Calculated properties

## Nd4N2S3 (C2/m)
DFT-PBE results
conventional cell volume (18 atoms): 434.0 Å³
volume per atom: 24.11 Å³

## HfTi2P (hafnium titanium phosphide) (Cmcm)
DFT-r2SCAN results
cell volume (16 atoms): 264.8 Å³

## SrCuScSe3 (strontium copper scandium selenide) (Cmcm)
HSEsol results
unit cell volume: 527.5 Å³
number of atoms in the cell: 24
volume per atom: 21.98 Å³

## TaPd8 (I4/mmm)
DFT-PBEsol results
unit-cell volume (18 atoms): 264.7 Å³

## Hf5Se4 (hafnium selenide) (I4/m)
SevenNet-0 (machine-learned potential) results
conventional cell volume (18 atoms): 390.8 Å³

## In3GaN4 (P3m1)
GFN1-xTB (tight binding) results
unit cell volume: 129.0 Å³
number of atoms in the cell: 8
volume per atom: 16.13 Å³

## Y3Sc2InSb6 (P3m1)
DFT-r2SCAN results
unit cell volume (Z = 1): 338.5 Å³
volume per atom: 28.21 Å³

## NiAs-type TiAs (P63/mmc)
DFT-PBE results
unit-cell volume: 72.20 Å³
number of atoms in the cell: 4

## HfTiSi4 (hafnium titanium silicide) (F222)
MACE-MPA-0 (machine-learned potential) results
conventional cell volume: 363.7 Å³
number of formula units Z: 4

## Ta2AlC (tantalum aluminum carbide) (R-3m)
r2SCAN+D3(BJ) results
unit cell volume (hexagonal axes, 12 atoms): 172.6 Å³
volume per atom: 14.39 Å³

## Ba2BiO3I (P3m1)
r2SCANh results
unit cell volume (Z = 1): 223.0 Å³
volume per atom: 31.85 Å³

## Ga2Al3NAs4 (R3m)
DFT-PBEsol results
cell volume (hexagonal axes, Z = 3): 604.3 Å³

## In2GaP3 (indium gallium phosphide) (Imm2)
DFT (LDA) results
unit cell volume (Z = 2): 276.7 Å³

## Hf3Al3C5 (hafnium aluminum carbide) (P63/mmc)
DFT-PBEsol results
volume of the unit cell: 258.3 Å³
number of atoms in the cell: 22

## B5P2AsBi2 (C2)
DFT (LDA) results
unit-cell volume (20 atoms): 290.9 Å³
volume per atom: 14.54 Å³

## FeNi2Al4 (R-3m)
DFT-r2SCAN results
cell volume (hexagonal axes, Z = 3): 275.7 Å³
volume per atom: 13.13 Å³